First-principles data

MgTe (F-43m), I on Te's site by r2SCAN+rVV10 with HSE06 band edges => 0–0 transition energy for hole capture starting from charge state 0 3.11 eV, Franck–Condon relaxation energy on hole trapping by the 0 charge state 0.78 eV, mean phonon energy ħω for hole capture at q = 0 19 meV, lower limit of the Huang-Rhys parameter for hole capture at q = 0 40.2, classical hole capture barrier (q = 0) 1.75 eV, peak photon energy emitted if hole capture by the 0 charge state is radiative 2.33 eV
Zn-Ga-Sn compound Zn4GaSn (Pmmm, no. 47) by r2SCAN+SOC => electronic density of states near the Fermi level (within about 0.2 eV) 0.310 states/eV per atom
Sc4SnS2 (Cmcm) by r2SCAN => elastic constant C44 43.6 GPa, elastic constant C55 54.9 GPa, elastic constant C66 80.9 GPa
calcium lead telluride CaPbTe2 (P4/mmm, no. 123) by B3PW91 => average volume per atom 34 Å³ per atom